DFT results

r2SCAN run on Na6PtF12 (P-1) finished: energy above hull = 33 meV/atom, cohesive energy = 3.50 eV/atom, density = 3.63 g/cm³, formation energy with spin-orbit coupling = -2.318 eV/atom
r2SCAN+rVV10 run on cubic RuO4 finished: energy above hull = 88 meV/atom, cohesive energy = 4.30 eV/atom, density = 3.82 g/cm³; vs experiment: RuO4 (monoclinic, C2/c): density 3.29 g/cm³ (298 K)
r2SCAN run on tetragonal CeZr2GeO8 (No. 121) finished: energy above hull = 38 meV/atom, cohesive energy = 6.72 eV/atom, density = 6.15 g/cm³
r2SCAN+rVV10 run on monoclinic CsLaCuCl5 (No. 15) finished: energy above hull = 107 meV/atom, cohesive energy = 4.06 eV/atom, density = 3.30 g/cm³
r2SCAN+rVV10 run on C17H15ClO (P-1) finished: energy above hull = 170 meV/atom, cohesive energy = 5.09 eV/atom, density = 1.41 g/cm³
r2SCAN run on NdCuMgSe3 (P21/m) (remark: 4f levels left out) finished: energy above hull = 12 meV/atom, density = 5.80 g/cm³
r2SCAN+rVV10 run on Cs2LaYSe4 (P2/m) finished: energy above hull = 9 meV/atom, cohesive energy = 4.68 eV/atom, density = 4.96 g/cm³
r2SCAN+rVV10 run on monoclinic CsTlSiTe3 (No. 12) finished: energy above hull = 8 meV/atom, cohesive energy = 3.13 eV/atom, density = 5.39 g/cm³, formation energy with spin-orbit coupling = -0.531 eV/atom
r2SCAN+rVV10 run on tetragonal ordered Hg0.5Cd0.5Br2 (No. 115) finished: energy above hull = 66 meV/atom, cohesive energy = 2.06 eV/atom, density = 5.39 g/cm³, formation energy with spin-orbit coupling = -0.727 eV/atom
r2SCAN+rVV10 run on rhombohedral RaThAs2 (No. 166) finished: energy above hull = 0.0 meV/atom, cohesive energy = 5.03 eV/atom, density = 7.66 g/cm³, formation energy with spin-orbit coupling = -1.492 eV/atom
r2SCAN+rVV10 run on rhombohedral GaGeS (No. 166) finished: energy above hull = 50 meV/atom, cohesive energy = 3.86 eV/atom, density = 4.36 g/cm³
r2SCAN+U run on monoclinic NaNi(SO4)F (No. 15) finished: energy above hull = 0.0 meV/atom, density = 3.60 g/cm³
r2SCAN run on orthorhombic KMgAlF6 (No. 74) finished: energy above hull = 10 meV/atom, cohesive energy = 4.98 eV/atom, density = 2.78 g/cm³
r2SCAN+U run on tetragonal CrPaF6 (No. 139) finished: energy above hull = 65 meV/atom, density = 4.16 g/cm³, formation energy with spin-orbit coupling = -3.544 eV/atom
r2SCAN+U+rVV10 run on monoclinic CoGa2I8 (No. 12) finished: energy above hull = 9 meV/atom, density = 4.82 g/cm³, formation energy with spin-orbit coupling = -0.449 eV/atom
r2SCAN run on orthorhombic La2HfO5 (No. 62) finished: energy above hull = 30 meV/atom, cohesive energy = 7.32 eV/atom, density = 6.79 g/cm³, formation energy with spin-orbit coupling = -3.767 eV/atom
r2SCAN+rVV10 run on triclinic C7H9ClN4O4S (No. 2) finished: energy above hull = 526 meV/atom, cohesive energy = 4.32 eV/atom, density = 1.78 g/cm³
r2SCAN+rVV10 run on PbMgIn2I6 (R3) finished: energy above hull = 79 meV/atom, cohesive energy = 2.61 eV/atom, density = 4.97 g/cm³, formation energy with spin-orbit coupling = -0.678 eV/atom
r2SCAN run on triclinic Li8NbO6 (No. 2) finished: energy above hull = 57 meV/atom, cohesive energy = 4.59 eV/atom, density = 3.13 g/cm³
r2SCAN+rVV10 run on triclinic Li2PbThCl8 (No. 2) finished: energy above hull = 84 meV/atom, cohesive energy = 4.00 eV/atom, density = 3.67 g/cm³, formation energy with spin-orbit coupling = -2.042 eV/atom
r2SCAN+rVV10 run on orthorhombic Ba(H2S)(SH)2 (No. 26) finished: energy above hull = 0.0 meV/atom, cohesive energy = 3.38 eV/atom, density = 2.62 g/cm³
r2SCAN+rVV10 run on C14H9BrN4O (C2/m) finished: energy above hull = 325 meV/atom, cohesive energy = 5.23 eV/atom, density = 1.76 g/cm³
r2SCAN+U run on monoclinic Zn2MnO3 (No. 9) finished: energy above hull = 19 meV/atom, density = 5.26 g/cm³
r2SCAN run on orthorhombic Y2HfSe5 (No. 62) finished: energy above hull = 58 meV/atom, cohesive energy = 5.30 eV/atom, density = 6.69 g/cm³, formation energy with spin-orbit coupling = -1.896 eV/atom
r2SCAN run on monoclinic Mg2[B2O4(OH)](OH) (No. 14) finished: energy above hull = 0.0 meV/atom, cohesive energy = 5.55 eV/atom, density = 2.76 g/cm³; vs experiment: density 2.62 g/cm³ (szaibelyite)
r2SCAN+rVV10 run on monoclinic CsRbCuP (No. 11) finished: energy above hull = 0.0 meV/atom, cohesive energy = 2.73 eV/atom, density = 4.32 g/cm³
r2SCAN+U run on Na1.5Li1.5CrF6 garnet finished: energy above hull = 0.0 meV/atom, density = 3.05 g/cm³; vs experiment: density 2.99 g/cm³ (garnet, powder, experimental density, not X-ray)
r2SCAN+U run on monoclinic NaRuMo2O8 (No. 12) finished: energy above hull = 59 meV/atom, density = 4.21 g/cm³
r2SCAN+U run on orthorhombic La3FeO6 (No. 36) finished: energy above hull = 10 meV/atom, density = 5.94 g/cm³
r2SCAN run on trigonal Gd2CF2 (No. 164) finished: energy above hull = 0.0 meV/atom, cohesive energy = 6.07 eV/atom, density = 7.84 g/cm³
r2SCAN run on monoclinic Sr2SnF8 (No. 12) finished: energy above hull = 8 meV/atom, cohesive energy = 4.84 eV/atom, density = 4.27 g/cm³, formation energy with spin-orbit coupling = -3.571 eV/atom
r2SCAN+U run on orthorhombic FeTaO4 (No. 35) finished: energy above hull = 17 meV/atom, density = 7.47 g/cm³, formation energy with spin-orbit coupling = -2.572 eV/atom